DFT results

Ge3F8 (#14) by r2SCAN+rVV10 => d_interlayer (bulk) 4.47 angstrom, closest interlayer contact distance 2.86 angstrom
NiTeSe (#8) by r2SCAN+rVV10 => d_interlayer (bulk) 5.42 angstrom, closest interlayer contact distance 3.14 angstrom